monolayer HfNI stacked on monolayer SnSe / r2SCAN+rVV10 with HSE06 band edges / conduction band offset ΔEc (positive if lower in SnSe) -0.732 eV